Calculated properties

We ran PBEsol on ordered PbHg0.5Zn0.5S2 (R3m, #160) and found that its cell volume (hexagonal axes, 24 atoms) is 656.2 Å³.

When Cs2POF5 (I4mm, #107) is calculated with r2SCAN, the unit cell volume (Z = 2) is 352.5 Å³.

We ran PBEsol on Ca2CuAuGa (Cm, #8) and found that its unit cell volume is 211.6 Å³ and its number of formula units Z is 2.

We ran r2SCAN+rVV10 on K2TlCaCl6 (P2_1/c, #14) and found that its conventional cell volume is 571.2 Å³ and its number of atoms in the cell is 20.

We ran PBEsol on NiPt2Au9 (C2/m, #12) and found that its cell volume (Z = 2) is 387.5 Å³.

We ran r2SCAN+SOC on Ni3AgAu2In6 (R-3) and found that its unit-cell volume (hexagonal axes, Z = 3) is 707.1 Å³ and its volume per atom is 19.64 Å³.

When LaScO2Se (Cmcm, #63) is calculated with SevenNet-0 (machine-learned potential), the volume of the unit cell is 367.4 Å³ and the number of atoms in the cell is 20.

We ran r2SCAN+rVV10 on Ni4SiSe (I4/mmm) and found that its cell volume (Z = 4) is 304.8 Å³.

When CuPSe (Pmn21) is calculated with vdW-DF2, the unit cell volume is 125.9 Å³ and the number of atoms in the cell is 6.

When AgAl7 (Cmmm, #65) is calculated with r2SCAN, the cell volume V is 259.1 Å³ and the number of formula units Z is 2.

We ran optB86b-vdW on L12 TiPd3 and found that its unit cell volume (Z = 1) is 58.95 Å³.

When cubic perovskite BaRuO3 is calculated with r2SCAN, the unit cell volume (Z = 1) is 65.25 Å³.

We ran PET-OMAD-S+D3(BJ) (machine-learned potential) on ordered Mg0.5Zn0.5S0.75Se0.25 (Pm, #6) and found that its cell volume V is 167.8 Å³, its number of atoms in the cell is 8 and its volume per atom is 20.98 Å³.

When ReNiSb (F-43m, #216) is calculated with PBEsol, the volume of the unit cell (12 atoms) is 197.4 Å³.

When BaPdIn (Pbcm, #57) is calculated with r2SCAN, the unit cell volume (Z = 4) is 334.6 Å³ and the volume per atom is 27.88 Å³.

We ran r2SCAN on Ra3FeRuO7 (I4mm) and found that its cell volume is 371.3 Å³ and its number of formula units Z is 2.

When BaNi2Ge2 (I4/mmm, #139) is calculated with r2SCAN, the conventional cell volume is 203.0 Å³ and the number of atoms in the cell is 10.

We ran r2SCAN on Rb2NaInF6 (C2/c, #15) and found that its unit cell volume (Z = 4) is 736.8 Å³ and its volume per atom is 18.42 Å³.

When Ba2ZrPbO6 (P4/mmm, #123) is calculated with SevenNet-l3i5 (machine-learned potential), the cell volume V (Z = 1) is 159.1 Å³.

When Li4Re2O9 (P-3c1, #165) is calculated with r2SCAN, the cell volume V is 309.0 Å³, the number of formula units Z is 2 and the volume per atom is 10.30 Å³.

We ran r2SCAN on BaCaIrZn6 (P3m1, #156) and found that its unit-cell volume (Z = 1) is 178.6 Å³.

When CsNa6Au2 (R-3m, #166) is calculated with r2SCAN+rVV10, the conventional cell volume (hexagonal axes) is 881.3 Å³ and the number of formula units Z is 3.

When Y4Pt2N (P4/mmm, #123) is calculated with r2SCAN, the volume of the unit cell (Z = 1) is 144.8 Å³ and the volume per atom is 20.68 Å³.

We ran r2SCAN+SOC on LaLuSeS (Cm, #8) and found that its cell volume (Z = 2) is 189.5 Å³.

We ran MACE-MPA-0 (machine-learned potential) on Pb3SnCd2Te6 (P3m1) and found that its unit cell volume (12 atoms) is 391.4 Å³ and its volume per atom is 32.62 Å³.

When infinite-layer SrFeO2 is calculated with r2SCAN+rVV10, the volume of the conventional unit cell is 54.24 Å³, the number of atoms in the cell is 4 and the volume per atom is 13.56 Å³.

When Sc6Ru5Co (Immm, #71) is calculated with MACE-MPA-0 (machine-learned potential), the unit cell volume is 393.2 Å³, the number of formula units Z is 2 and the volume per atom is 16.38 Å³.

When CsRbK2I4 (P2/m) is calculated with r2SCAN+rVV10, the cell volume V is 383.2 Å³ and the number of formula units Z is 1.

When SrCaSn2O6 (P4/mmm) is calculated with PBE, the unit cell volume (10 atoms) is 136.7 Å³ and the volume per atom is 13.67 Å³.

We ran LDA on AlCu (R-3m, #166) and found that its unit cell volume (hexagonal axes, 6 atoms) is 76.98 Å³.

We ran SevenNet-0 (machine-learned potential) on CoMn3 (P4/nmm, #129) and found that its cell volume V is 86.25 Å³, its number of atoms in the cell is 8 and its volume per atom is 10.78 Å³.

We ran r2SCAN+rVV10 on CaAuC2 (Amm2, #38) and found that its volume of the unit cell (Z = 2) is 117.7 Å³ and its volume per atom is 14.72 Å³.